Computed values

With Boltzmann equation in the hybrid HSE06+D3, we obtain for trigonal Ge2Te3 (P-31m) (remark: without scattering by electrons) a HSE06 anisotropy ratio (max/min) of the lattice thermal conductivity at 300 K of 1.38, a HSE06 lattice thermal conductivity along the least conductive direction at 300 K of 1.54 W m⁻¹ K⁻¹ and an orientationally averaged κph at T = 300 K from the BTE with HSE06 force constants of 1.93 W m⁻¹ K⁻¹.